Calculated properties

According to DFT-PBEsol, BaInGe (Pnma) has a cell volume (12 atoms) of 345.2 Å³.
At the DFT-r2SCAN level, Al₅P₂As₂Sb (R3m) shows a volume of the unit cell (hexagonal axes, 30 atoms) of 693.4 Å³.
At the DFT-HSE06 level, Zn3S2Te (Imm2) shows a volume of the conventional unit cell of 272.2 Å³ and a number of formula units Z of 2.
According to HISS, Hf₃Ga₂ (P4/mbm) has a unit cell volume (10 atoms) of 192.3 Å³.
According to DFT-PBEsol, LaZn₃Si₂ (P6/mmm) has a volume of the conventional unit cell (6 atoms) of 105.9 Å³.
At the DFT-HSE06 level, PbMg₅Se₆ (C2/m) shows a conventional cell volume of 528.8 Å³ and a number of formula units Z of 2.
According to r²SCAN+rVV10, C₁₆H₁₀Br₁₂ (P-1) has a unit cell volume of 631.9 Å³, a number of formula units Z of 1 and a volume per atom of 16.63 Å³.
At the SevenNet-l3i5 (machine-learned potential) level, SrPbCdO₂Br₂ (Cm) shows a conventional cell volume (Z = 2) of 339.5 Å³.